Computed values

Crystal	Space group	Theory	Frohlich binding (hole) [meV]	Frohlich binding (electron) [meV]
Mg2CdSeS2	Cmc21	DFT (r2SCAN)	84	32